We ran DFT (r2SCAN) on YHgIn2 (P4/mmm) and found that its volume-normalised absorption cross-section of a small spherical particle in water over 400–700 nm is 15 μm²/μm³ and its volume-normalised absorption cross-section of a small spherical particle in water over 700–1350 nm is 2.5 μm²/μm³. We ran r2SCAN+rVV10 on Y3AsTe2 (P-3m1) and found that its volume-normalised absorption cross-section of a small spherical particle in water over 400–700 nm is 10 μm²/μm³ and its volume-normalised absorption cross-section of a small spherical particle in water over 700–1350 nm is 25 μm²/μm³. We ran DFT (r2SCAN) on SrAu2ZnGa2 (P-3m1) and found that its volume-normalised absorption cross-section of a small spherical particle in water over 400–700 nm is 14 μm²/μm³ and its volume-normalised absorption cross-section of a small spherical particle in water over 700–1350 nm is 3.2 μm²/μm³. We ran DFT (r2SCAN) on CuSe (F-43m) and found that its volume-normalised absorption cross-section of a small spherical particle in water over 400–700 nm is 62 μm²/μm³ and its volume-normalised absorption cross-section of a small spherical particle in water over 700–1350 nm is 3.4 μm²/μm³. When NiSbAs (P2/m) is calculated with DFT (r2SCAN), the volume-normalised absorption cross-section of a small spherical particle in water over 400–700 nm is 10 μm²/μm³ and the volume-normalised absorption cross-section of a small spherical particle in water over 700–1350 nm is 4.1 μm²/μm³. When C16H6CuN8 (P-1) is calculated with r2SCAN+rVV10, the volume-normalised absorption cross-section of a small spherical particle in water over 400–700 nm is 3.0 μm²/μm³ and the volume-normalised absorption cross-section of a small spherical particle in water over 700–1350 nm is 3.7 μm²/μm³. We ran r2SCAN+rVV10 on BaCa2Ir (Cmcm) and found that its volume-normalised absorption cross-section of a small spherical particle in water over 400–700 nm is 23 μm²/μm³ and its volume-normalised absorption cross-section of a small spherical particle in water over 700–1350 nm is 7.6 μm²/μm³. When CaLa4Y3Te8 (R-3m) is calculated with r2SCAN+rVV10, the volume-normalised absorption cross-section of a small spherical particle in water over 400–700 nm is 18 μm²/μm³ and the volume-normalised absorption cross-section of a small spherical particle in water over 700–1350 nm is 24 μm²/μm³. We ran DFT (r2SCAN) on Ca5Ag4Ge (P4/mmm) and found that its volume-normalised absorption cross-section of a small spherical particle in water over 400–700 nm is 42 μm²/μm³ and its volume-normalised absorption cross-section of a small spherical particle in water over 700–1350 nm is 5.1 μm²/μm³. When Sr2Pt2Sb (Immm) is calculated with r2SCAN+rVV10, the volume-normalised absorption cross-section of a small spherical particle in water over 400–700 nm is 18 μm²/μm³ and the volume-normalised absorption cross-section of a small spherical particle in water over 700–1350 nm is 4.9 μm²/μm³. We ran DFT (r2SCAN) on BaSrIrO4 (I4mm) and found that its volume-normalised absorption cross-section of a small spherical particle in water over 400–700 nm is 5.6 μm²/μm³ and its volume-normalised absorption cross-section of a small spherical particle in water over 700–1350 nm is 14 μm²/μm³. When Ba2Ca2Sb2F (I4/mmm) is calculated with r2SCAN+rVV10, the volume-normalised absorption cross-section of a small spherical particle in water over 400–700 nm is 8.2 μm²/μm³ and the volume-normalised absorption cross-section of a small spherical particle in water over 700–1350 nm is 3.5 μm²/μm³.